DFT results

When L12 UAl3 is calculated with r²SCAN, the conventional cell volume is 78.48 Å³ and the number of atoms in the cell is 4.

We ran r²SCAN on IrP2 [P2_1/c, monoclinic] and found that its conventional cell volume is 183.2 Å³ and its number of atoms in the cell is 12.

When MgNbAg [P4/nmm, tetragonal] is calculated with r²SCAN, the conventional cell volume is 113.8 Å³ and the number of formula units Z is 2.

When GdNiHg2Ga2 [Cmcm, orthorhombic] is calculated with PBE+U, the conventional cell volume (Z = 4) is 487.4 Å³ and the volume per atom is 20.31 Å³.

When Ga35AlN36 [P3m1, trigonal] is calculated with r2SCANh, the conventional cell volume (Z = 1) is 810.7 Å³ and the volume per atom is 11.26 Å³.

We ran GGA-PBEsol on Ta2Mo2CN3 [C2/m, monoclinic] and found that its conventional cell volume (16 atoms) is 163.5 Å³.

We ran BLYP on ZrS2 [P2_1/m, monoclinic] and found that its conventional cell volume is 131.8 Å³ and its number of formula units Z is 2.

We ran r²SCAN on CaAgIn [Imm2, orthorhombic] and found that its conventional cell volume (Z = 4) is 299.3 Å³.